First-principles data

* c-zirconium(IV) oxide: BSE on r²SCAN O K-edge linear dichroism 0.00 Mb, energy of the first O K-edge peak below the conduction band minimum (BSE) 0.8 eV